Task: estimate the DFT (PBEsol) result for SSe₂Sr₃ [P3̄m1].
Answer: unit-cell volume (6 atoms) 171.9 Å³